First-principles data

PBEsol+DMFT run on PrRhSi [P4/nmm] finished: electronic heat capacity coefficient γ = 5.544 mJ/(mol K²)
r²SCAN+rVV10 run on melt-quenched amorphous Ge–Sb–Te (17 at.% Ge, 39 at.% Sb and 44 at.% Te) (remark: a learned potential made the glass) finished: vibrational entropy at 300 K = 5.81 k_B per atom, zero-point energy = 18.6 meV/atom
DFT (r2SCAN) run on monoclinic Au1 Co1 Se2 [P21/m] finished: energy above hull = 0.0 meV/atom, cohesive energy = 3.56 eV/atom, states at Fermi level = 0.05 per eV per atom, unenhanced Sommerfeld coefficient = 0.44 mJ/(mol K²), density = 8.71 g/cm³, formation energy with spin-orbit coupling = -0.251 eV/atom
r²SCAN+rVV10 run on cubic At6 Cs2 Pd1 [Fm-3m] finished: energy above hull = 0.0 meV/atom, states at Fermi level = 0.33 per eV per atom, unenhanced Sommerfeld coefficient = 7.11 mJ/(mol K²), density = 7.12 g/cm³, formation energy with spin-orbit coupling = -0.767 eV/atom
r²SCAN+rVV10 run on defect chalcopyrite HgGa2Te4 [I-4] finished: vibrational entropy (50 K) = 63.7 J/(mol K), vibrational entropy (100 K) = 141.4 J/(mol K), vibrational entropy (200 K) = 245.7 J/(mol K), vibrational entropy (298 K) = 312.2 J/(mol K), vibrational entropy (600 K) = 431.9 J/(mol K), vibrational entropy (1000 K) = 520.8 J/(mol K)
r²SCAN, quasi-harmonic to first order, at constant pressure, with the electrons' part, if any run on L12 Fe3Ga [Pm-3m] finished: heat capacity at constant pressure at 300 K by r2SCAN = 95.2 J/(mol K)
r²SCAN, harmonic, at constant volume run on rhombohedral ordered Hg0.5Zn0.5S [R3m] finished: harmonic heat capacity at 298 K by r2SCAN = 46.2 J/(mol K)
DFT (r2SCAN) run on orthorhombic Cr3 Ir5 [Cmmm] finished: energy above hull = 0.0 meV/atom, cohesive energy = 6.01 eV/atom, states at Fermi level = 0.65 per eV per atom, unenhanced Sommerfeld coefficient = 12.16 mJ/(mol K²), density = 16.9 g/cm³, formation energy with spin-orbit coupling = -0.253 eV/atom
r²SCAN+U run on spinel MnFe2O4 [Fd-3m] finished: vibrational entropy (50 K) = 4.9 J/(mol K), vibrational entropy (100 K) = 25.2 J/(mol K), vibrational entropy (200 K) = 79.1 J/(mol K), vibrational entropy (298 K) = 128.1 J/(mol K), vibrational entropy (600 K) = 234.5 J/(mol K), vibrational entropy (1000 K) = 320.6 J/(mol K); vs observed: standard entropy = 154 J/(mol K) (cubic, 298 K)
r²SCAN+U run on trigonal Al1 Ir1 Mn1 O6 [P-31c] finished: vibrational entropy (50 K) = 4.5 J/(mol K), vibrational entropy (100 K) = 21.6 J/(mol K), vibrational entropy (200 K) = 75.6 J/(mol K), vibrational entropy (298 K) = 131.4 J/(mol K), vibrational entropy (600 K) = 261.0 J/(mol K), vibrational entropy (1000 K) = 369.0 J/(mol K)
DFT (r2SCAN) run on tetragonal Al4 Ga1 Ni1 [I41/amd] finished: energy above hull = 0.0 meV/atom, cohesive energy = 3.93 eV/atom, states at Fermi level = 0.23 per eV per atom, unenhanced Sommerfeld coefficient = 3.24 mJ/(mol K²), density = 4.00 g/cm³
PBEsol+DMFT run on trigonal Cu3 In5 Ni2 [P3m1] finished: electronic heat capacity coefficient γ = 13.73 mJ/(mol K²)